First-principles data

formula, symmetry, system, method, result
Ti3 V1 Zn2, "P4/mmm, #123", -, r2SCAN, plasma frequency 1.78 eV; rms Fermi velocity ⟨v_F²⟩^(1/2) 1.92 ×10⁵ m/s; λ × ρ0 32.0 ×10⁻¹⁶ Ω m²; smallest intraband plasma frequency 1.28 eV; largest principal plasma frequency 1.98 eV; best-axis ρλ 26.1 ×10⁻¹⁶ Ω m²
Ag2 Hg1 S2 Se2 Si1, "C2, #5", "arsenic substitutional on selenium (As_Se), 1/8 substitution", MACE-MPA-0 (machine-learned potential), substitution energy 0.92 eV
Au1 Se1 Sn4 Te2, "P2/m, #10", -, r²SCAN+rVV10, Vzz at the Se nucleus -3.24 ×10²¹ V/m²; EFG asymmetry (Se) 0.27
Al1 Cr1 F6, "P4/mmm, #123", ↑↑↓ spin order, r2SCAN, net magnetic moment μ 0.12 μ_B/atom